First-principles data

1. intermetallic Ti3Mo13 (space group Amm2): PBEsol+DMFT at 600 K with a fixed double counting magnetic ions' share of the states at the poorer edge of the gap by DMFT, taken as 0 if there is no gap or a wide band sets it 0.00 %
2. iron cobalt ruthenium arsenide (FeCoRu2As8) (space group P2/m), double counting: fixed, bands: pbesol, kelvin: 600: PBEsol+DMFT at 600 K with a fixed double counting magnetic ions' share of the states at the poorer edge of the gap by DMFT, taken as 0 if there is no gap or a wide band sets it 0.00 %
3. ruthenium thallium hydride (RuTl3H6) (space group R-3m), double counting: fixed, bands: r2scan, kelvin: 600: r2SCAN+DMFT at 600 K with a fixed double counting magnetic ions' share of the states at the poorer edge of the gap by DMFT, taken as 0 if there is no gap or a wide band sets it 0.00 %
4. lithium iron germanide (LiFe6Ge4) (space group R-3m): PBEsol+DMFT at 600 K with a fixed double counting magnetic ions' share of the states at the poorer edge of the gap by DMFT, taken as 0 if there is no gap or a wide band sets it 0.00 %, mean lasting moment of the Fe atoms by DMFT 1.47 μB
5. magnesium cobalt oxide (MgCoO2) (space group P21/m), u: 10.7, double counting: following, bands: pbesol, kelvin: 600: PBEsol+DMFT at 600 K with U = 10.7 eV magnetic ions' share of the states at the poorer edge of the gap by DMFT, taken as 0 if there is no gap or a wide band sets it 0.00 %
6. VMn6C3 (space group P63mc), double counting: fixed, bands: pbesol, kelvin: 600: PBEsol+DMFT at 600 K with a fixed double counting magnetic ions' share of the states at the poorer edge of the gap by DMFT, taken as 0 if there is no gap or a wide band sets it 0.00 %
7. magnesium vanadium sulfide (MgV2S3) (space group R-3c), double counting: following, bands: pbesol, kelvin: 600: PBEsol+DMFT at 600 K magnetic ions' share of the states at the poorer edge of the gap by DMFT, taken as 0 if there is no gap or a wide band sets it 83 %
8. TiC6 (space group R-3m), u: 5.4, j: 0.2, double counting: fixed, bands: pbesol, kelvin: 600: PBEsol+DMFT at 600 K with U = 5.4 eV, J = 0.2 eV and a fixed double counting magnetic ions' share of the states at the poorer edge of the gap by DMFT, taken as 0 if there is no gap or a wide band sets it 0.00 %
9. manganese cobalt gallium germanide (Mn2Co4GaGe) (space group R-3m): r2SCAN+DMFT at 600 K with a fixed double counting magnetic ions' share of the states at the poorer edge of the gap by DMFT, taken as 0 if there is no gap or a wide band sets it 0.00 %
10. lanthanum iron antimonide (LaFe4Sb12) (space group Im-3): r2SCAN+DMFT at 600 K with a fixed double counting magnetic ions' share of the states at the poorer edge of the gap by DMFT, taken as 0 if there is no gap or a wide band sets it 0.00 %
11. terbium iron nickel silicide (Tb2FeNiSi2) (space group Pmn21), double counting: fixed, kelvin: 600: PBEsol+DMFT at 600 K with a fixed double counting (remark: 4f levels left out) magnetic ions' share of the states at the poorer edge of the gap by DMFT, taken as 0 if there is no gap or a wide band sets it 0.00 %
12. scandium titanium nitride (Sc3Ti5N8) (space group R-3m): r2SCAN+DMFT at 600 K with a fixed double counting magnetic ions' share of the states at the poorer edge of the gap by DMFT, taken as 0 if there is no gap or a wide band sets it 0.00 %
13. nickel cadmium nitride (Ni3CdN) (space group Pm-3m): PBEsol+DMFT at 600 K with a fixed double counting magnetic ions' share of the states at the poorer edge of the gap by DMFT, taken as 0 if there is no gap or a wide band sets it 0.00 %
14. intermetallic Ni2MnGa (space group I4/mmm): r2SCAN+DMFT at 600 K with a fixed double counting magnetic ions' share of the states at the poorer edge of the gap by DMFT, taken as 0 if there is no gap or a wide band sets it 0.00 %, mean lasting moment of the Mn atoms by DMFT 3.42 μB
15. intermetallic Co3Pt2 (space group Fdd2): PBEsol+DMFT at 600 K with a fixed double counting magnetic ions' share of the states at the poorer edge of the gap by DMFT, taken as 0 if there is no gap or a wide band sets it 0.00 %
16. intermetallic NiRh6Ga5 (space group Immm): PBEsol+DMFT at 600 K with a fixed double counting magnetic ions' share of the states at the poorer edge of the gap by DMFT, taken as 0 if there is no gap or a wide band sets it 0.00 %